{"formula": "Ge with an amorphous PrYO3 overlayer", "xc": "r²SCAN", "remark": "a learned potential made the glass; this method failed its lab check", "volumetric mass density of the gate dielectric [g/cm³]": 5.571, "high-frequency dielectric constant of the insulator": 3.920}
{"formula": "amorphous As–P–Te–Se (18 at.% As, 9 at.% P, 21 at.% Te and 52 at.% Se)", "xc": "r2SCAN+rVV10", "remark": "a learned potential made the glass; its conductivities tend to be high", "Cahill–Pohl κ_min at room temperature [W m-1 K-1]": 0.26, "κ_min (Cahill-Pohl, high-T limit) [W m-1 K-1]": 0.27, "longitudinal sound velocity [km s⁻¹]": 2.23, "shear wave velocity [km s⁻¹]": 1.22}
{"formula": "LaTlSeTe", "sg": "R3m, rhombohedral", "xc": "BLYP", "C13 [GPa]": 12.89, "C33 [GPa]": 31.81, "C44 [GPa]": 12.08, "ν (Hill average)": 0.252, "polycrystalline longitudinal elastic wave velocity v_l [km s⁻¹]": 2.635, "transverse acoustic velocity v_T in polycrystalline form [km s⁻¹]": 1.518}
{"formula": "M'-YTaO4", "case": "-1% (100) biaxial strain", "xc": "GGA-PBEsol", "low-frequency dielectric constant": 16.1}
{"formula": "CaY2Zn6", "sg": "P6/mmm, hexagonal", "xc": "r²SCAN", "ε_1 at 633 nm": -9.3, "imaginary relative permittivity (2nk) at 633 nm": 8.5}
{"formula": "InNbO4", "sg": "Pnc2", "case": "holes", "xc": "HSE06 with spin–orbit coupling", "(S²σ/τ)_max at room temperature [×10¹⁰ W/(m K² s)]": 16, "(S²σ/τ)_max at T = 600 K [×10¹⁰ W/(m K² s)]": 29, "(S²σ/τ)_max at T = 900 K [×10¹⁰ W/(m K² s)]": 37}
{"formula": "SiPoO4(100) surface", "sg": "I41/amd, tetragonal", "xc": "r²SCAN", "surface IP [eV]": 7.62}
{"formula": "Zn4S3Te", "sg": "R3m", "case": "-3% uniaxial strain along [0001]", "xc": "vdW-DF3-opt2", "cell volume per atom [Å3/atom]": 21.3}
{"formula": "KAgSiAs2", "sg": "Cmme, orthorhombic", "xc": "r2SCAN with spin–orbit coupling", "spin-orbit-induced spin splitting in the valence band [meV]": 0.00, "k-linear spin-splitting coefficient of the valence band [eV Å]": 0.00, "spin splitting Δ_CB [meV]": 0.00, "SOC-induced spin-splitting parameter α (conduction band) [eV Å]": 0.00}
{"formula": "Rb6H5Cl", "sg": "C2/m, monoclinic", "xc": "r2SCAN+rVV10", "m_e* (DOS) [mₑ]": 2.0, "effective DOS N_c (T = 300 K) [per cm³]": 6.9e+19, "splitting between the lowest and second-lowest conduction bands [eV]": 0.38, "effective hole mass [mₑ]": 2.2, "m*_DOS,h [mₑ]": 3.2, "hole effective density of states (Nv) at room temperature [per cm³]": 1.5e+20}
{"formula": "Li3BO3", "sg": "P21/c", "case": "holes", "xc": "r2SCAN with spin–orbit coupling", "thermopower at 900 K for a doping level of 1e+18 cm⁻³ [μV K⁻¹]": 815, "thermopower at 900 K for a doping level of 1e+19 cm⁻³ [μV K⁻¹]": 617, "thermopower at 900 K for a doping level of 1e+20 cm⁻³ [μV K⁻¹]": 418, "thermopower at 900 K for a doping level of 1e+21 cm⁻³ [μV K⁻¹]": 221}
{"formula": "Ti3NbSn2N2", "sg": "P3m1, trigonal", "xc": "r²SCAN", "volume-normalised absorption cross-section of a small spherical particle in water over 400–700 nm [μm²/μm³]": 17, "volume-normalised absorption cross-section of a small spherical particle in water over 700–1350 nm [μm²/μm³]": 5.3}
{"formula": "TiTaFeRu", "sg": "F-43m, cubic", "xc": "r²SCAN", "total magnetic moment per atom [μ_B/atom]": 0.00}
{"formula": "Be4B", "sg": "P4/nmm", "xc": "r²SCAN", "elastic stiffness C11 [GPa]": 385, "elastic stiffness C12 [GPa]": -16.5, "elastic stiffness C13 [GPa]": 50.4, "elastic stiffness C33 [GPa]": 326, "elastic stiffness C44 [GPa]": 182, "elastic stiffness C66 [GPa]": 117}
{"formula": "Ca2Ir2ZnAl", "sg": "Ibam, orthorhombic", "case": "193Ir Mössbauer spectroscopy", "xc": "r²SCAN", "Ir Mössbauer shift δ (w.r.t. Ir metal) [mm/s]": 1.59}
{"formula": "Ce2OS2", "sg": "P21/c, monoclinic", "xc": "r²SCAN", "cell volume per atom [Å3/atom]": 22.0}
{"formula": "Ti3Ir2Ga", "sg": "P4/mmm, tetragonal", "xc": "r²SCAN", "ε_1 at 633 nm": 17, "imaginary relative permittivity (2nk) at 633 nm": 26}
{"formula": "amorphous Hf-Ba-O-N (cation ratio Hf:Ba = 88:12, N/(N+O) = 0.41)", "xc": "r2SCAN+rVV10", "remark": "a learned potential made the glass", "phonon heat capacity C_v(100 K) in the harmonic approximation [J/g·K]": 0.115, "phonon heat capacity C_v(150 K) in the harmonic approximation [J/g·K]": 0.163, "phonon heat capacity C_v(200 K) in the harmonic approximation [J/g·K]": 0.200, "phonon heat capacity C_v(250 K) in the harmonic approximation [J/g·K]": 0.228, "phonon heat capacity C_v(300 K) in the harmonic approximation [J/g·K]": 0.249, "phonon heat capacity C_v(400 K) in the harmonic approximation [J/g·K]": 0.276}
{"formula": "Ba4Hf2ZrTiS12", "sg": "I4mm", "xc": "HSE", "remark": "doubtful: it includes the strain energy of another functional's geometry", "formation energy referenced to the P4mm phases of Ba2HfTiS6 and Ba2HfZrS6 [meV atom⁻¹]": 5.294}
{"formula": "GeTe", "sg": "Pnma", "xc": "r2SCAN with spin–orbit coupling", "remark": "The undoped crystal's own electrons and holes change the coefficient by 10 μV/K or more up to 10¹⁹ per cm³ at 600 K and up to 10²⁰ at 900 K, and the second set's often at heavier doping and lower temperature too. Those values, of which some even have their sign reversed, hang on the gap, and on giving electrons and holes the same relaxation time. r2SCAN usually makes a gap too narrow. HSE06 gives these bands a gap of 0.48 eV", "intrinsic σ/τ along c at room temperature [×10¹⁸ per Ω m s]": 0.012, "intrinsic σ/τ along c at 600 K [×10¹⁸ per Ω m s]": 0.42, "intrinsic σ/τ along c at 900 K [×10¹⁸ per Ω m s]": 1.6}
{"formula": "Rb3Ba2PuO6", "sg": "C2/m", "xc": "r2SCAN shifted to the HSE06 gap", "direct optical absorption onset E_onset at 1 μm⁻¹ [eV]": 3.75, "theoretical absorption threshold measured from the band-gap energy [eV]": 0.70, "direct optical absorption onset E_onset at 10 μm⁻¹ [eV]": 5.09, "α_dir(589 nm) [per μm]": 0.00, "maximum theoretical PV efficiency for a 0.5-micrometer-thick absorber (direct absorption only) [%]": 0.4}
{"formula": "Hf6PtSn2", "sg": "P-62m, hexagonal", "xc": "r²SCAN", "Drude plasma energy ħΩ_p [eV]": 4.10, "rms band velocity at the Fermi level [×10⁵ m/s]": 4.81, "ρ_0λ product [×10⁻¹⁶ Ω m²]": 14.2, "ħω_p,min [eV]": 2.03, "largest principal plasma frequency [eV]": 6.49, "figure of merit ρλ along the optimal transport axis [×10⁻¹⁶ Ω m²]": 5.78}
{"formula": "ordered W0.75Mo0.25AlB(001) surface", "sg": "Amm2, orthorhombic", "xc": "r²SCAN", "surface formation energy [J/m^2]": 2.08}
{"formula": "InGaAs2 with an amorphous AlPO4 overlayer", "xc": "r2SCAN with hybrid band edges", "remark": "a learned potential made the glass; this method failed its lab check", "conduction band offset (barrier for electrons) [eV]": 4.843, "valence band offset (barrier for holes) [eV]": 3.701}